Simulation summary

* rankinite (Ca$_{3}$Si$_{2}$O$_{7}$): r²SCAN c$_{V}$(298 K) 0.731 J g⁻¹ K⁻¹
* Y-Pd-Ga compound Y$_{2}$PdGa$_{7}$ (P4mm, No. 99): r²SCAN L* value 84, colour parameter a* 0.00, b* coordinate in CIELAB colour space 2, colour coordinate C* (CIELAB) 2
* Sc-Ag-Ga compound Sc$_{4}$AgGa$_{3}$ (P4/mmm, No. 123): r²SCAN compression modulus 87 GPa
* Gd3 O7 Sb1 (Cmcm, No. 63), evaluated at temperature T = 300 K: r²SCAN phonon frequency below which 50% of the heat is carried for a grain size of 100 nm 95 cm⁻¹, phonon frequency below which 90% of the heat is carried for a grain size of 100 nm 423 cm⁻¹